Computed values

crystal & symmetry & method & result \\
\hline
CsCl-type MgLi & - & r2SCAN meta-GGA & unit-cell volume 40.38 Å³; number of formula units Z 1 \\
Os$_{5}$Re$_{2}$B$_{4}$ & R$\bar{3}$m & r2SCAN meta-GGA & unit-cell volume (hexagonal axes, 33 atoms) 377.2 Å³; volume per atom 11.43 Å³ \\